First-principles data

Compound	Symmetry	Theory	Net moment [μB per atom]
CePt2Zn intermetallic	P63/mmc	DFT-r2SCAN	0.00
CuNiCo4	F-43m	DFT (LDA)	1.21